Calculated properties

Within HSE06+BSE, LaNaK2F6 (P4/mbm, tetragonal) (remark: doubtful) is found to have an Eb (lowest direct exciton) of 2.309 eV and a n(589 nm) with excitonic effects of 1.463.
Within r²SCAN+rVV10, LaAg(IO3)4 (Cc) is found to have a volume per atom of 15.9 Å3/atom.
Ba3Si2As4 (C2/c, monoclinic) was studied in r²SCAN+rVV10 and r²SCAN, where its effective longitudinal optical phonon frequency equals 18 meV.
Within r²SCAN+rVV10, a Cd3TeSe2(010) slab (Fdd2, orthorhombic) (outermost layer Se, subsurface Cd2Te) is found to have a calculated surface electronic gap of 0.99 eV.
Within r²SCAN, Cs3KPdPtC4 (Cm) is found to have a volume per atom of 28.1 Å3/atom.
Within r²SCAN+rVV10, C10H10Br2Cu2N2 (P-1, triclinic) is found to have a n(N 2p) per atom summed over filled states of 3.3, an occupied N 2p band center relative to the valence band maximum of -6.06 eV, a n(H 1s) per atom summed over filled states of 0.6, an occupied H 1s band center relative to the valence band maximum of -6.42 eV, a n(Cu 3d) per atom summed over filled states of 9.8 and an occupied Cu 3d band center relative to the valence band maximum of -1.22 eV.
an Al2Ba3S6(001) slab (C2/c, monoclinic) (outermost layer Ba, subsurface S, from the bulk band edges) was studied in HSE06, where its E_vac − E_VBM equals 5.65 eV.
Within r²SCAN, V2NiAu (P4/mmm) is found to have a d ln M/d ln V of 3.17 and a bulk modulus of elasticity of 165 GPa.
Nb3MnSe6 (P6322, hexagonal) was studied in r²SCAN, where its compression modulus equals 66 GPa.
Ga2Mn6C (P4/mmm, tetragonal) was studied in r²SCAN, under hydrostatic pressure, where its B (hydrostatic compression) equals 100 GPa.
Within r²SCAN with HSE06 band edges, a B monovacancy in BaAlBO3F2 (P-62c, hexagonal) is found to have a zero-phonon energy for electron capture at a centre of charge -1 of 4.18 eV, a Franck-Condon shift dFC for capture of an electron by a center of charge -1 of 4.26 eV, a mean phonon energy ħω for electron capture at q = -1 of 82 meV and a classical electron capture barrier for charge state -1 of 0.00 eV.
AlLiK2H6 (R-3m, rhombohedral) was studied in r²SCAN + spin-orbit coupling, where its magnitude of the valence-band spin splitting equals 0.00 meV, its spin-splitting parameter α of the valence band equals 0.00 eV Å, its conduction-band spin splitting equals 0.00 meV and its conduction-band spin-splitting coefficient α equals 0.00 eV Å.